Simulation summary

MnFe5Al6 (P4/mmm) by PBEsol+SOC => DOS near EF (about ±0.4 eV) 1.098 states/eV per atom, largest on-site spin moment 2.153 Bohr magnetons, maximum on-site orbital magnetic moment (absolute value) 0.045 Bohr magnetons
Ag5BiF8 (I-4m2), electrons by r2SCAN with spin–orbit coupling => maximum S²σ/τ at room temperature 7.6 ×10¹⁰ W/(m K² s), maximum S²σ/τ at 600 K 18 ×10¹⁰ W/(m K² s), maximum S²σ/τ at 900 K 30 ×10¹⁰ W/(m K² s)
Ag9InGa2 (P4/mmm) by r2SCAN => single-crystal elastic constant C11 104 GPa, single-crystal elastic constant C12 93.4 GPa, single-crystal elastic constant C13 88.3 GPa, single-crystal elastic constant C33 105 GPa, single-crystal elastic constant C44 38.2 GPa, single-crystal elastic constant C66 43.3 GPa
bixbyite In2O3 (Ia-3), C–Si complex (CO–SiIn) by HSE06 (remark: C_O–Si_In(+3) has rearranged away from the named sites; shallow levels aren't counted) => lowest stable charge state 3 e